Computed values

r²SCAN gives ScTi<sub>2</sub>InC [No. 123] an energy above hull of 32 meV/atom, a cohesive energy of 5.35 eV/atom, a states at Fermi level of 0.49 per eV per atom, an unenhanced Sommerfeld coefficient of 5.75 mJ/(mol K²) and a density of 5.46 g/cm³.